Calculated properties

r2SCAN run on monoclinic AsO4Pd (space group Cm) finished: energy above the convex hull = 90 meV atom⁻¹, cohesive energy E_c = 3.90 eV per atom, total DOS at the Fermi energy = 0.05 per eV per atom, γ_band = 0.66 mJ/(mol K²), crystallographic density D_x = 6.17 g/cm³
r2SCAN run on monoclinic O3SbY3 (space group C2/m) finished: phonon contribution to the entropy (T = 50 K) = 16.8 J/(mol K), phonon contribution to the entropy (T = 100 K) = 57.4 J/(mol K), phonon contribution to the entropy (T = 200 K) = 131.6 J/(mol K), phonon contribution to the entropy (T = 298 K) = 188.3 J/(mol K), phonon contribution to the entropy (T = 600 K) = 301.0 J/(mol K), phonon contribution to the entropy (T = 1000 K) = 387.8 J/(mol K)
r²SCAN+rVV10 run on monoclinic MnN2Se2 (space group C2/m) finished: constant-volume heat capacity at 50 K = 47.5 J/(mol K), constant-volume heat capacity at 100 K = 83.5 J/(mol K), constant-volume heat capacity at 200 K = 105.5 J/(mol K), constant-volume heat capacity at 298 K = 111.0 J/(mol K), constant-volume heat capacity at 600 K = 116.0 J/(mol K), constant-volume heat capacity at 1000 K = 119.5 J/(mol K)
r2SCAN run on tetragonal Ce2Ga12Ni (space group P4/nbm) finished: energy above the convex hull = 0.0 meV atom⁻¹, cohesive energy E_c = 3.56 eV per atom, total DOS at the Fermi energy = 0.30 per eV per atom, γ_band = 10.8 mJ/(mol K²), crystallographic density D_x = 7.01 g/cm³
PBEsol+DMFT run on tetragonal La3N3Ni2P2(100) surface (space group I4/mmm), 5.7-Å-thick slab finished: electronic specific heat coefficient = 4.94 mJ/(mol K²)
r2SCAN run on cubic Ba2O6RuSc (space group Fm-3m) finished: constant-volume heat capacity at 50 K = 34 J/(mol K), constant-volume heat capacity at 100 K = 91 J/(mol K), constant-volume heat capacity at 200 K = 167 J/(mol K), constant-volume heat capacity at 298 K = 203 J/(mol K), constant-volume heat capacity at 600 K = 235 J/(mol K), constant-volume heat capacity at 1000 K = 244 J/(mol K)
PBEsol+DMFT run on Co3Ni (space group I4/mmm), (100) surface, 7.0 Å film finished: electronic specific heat coefficient = 76.52 mJ/(mol K²)
PBEsol+DMFT run on tetragonal MoV3 (space group P4/mmm) finished: electronic specific heat coefficient = 18.020 mJ/(mol K²)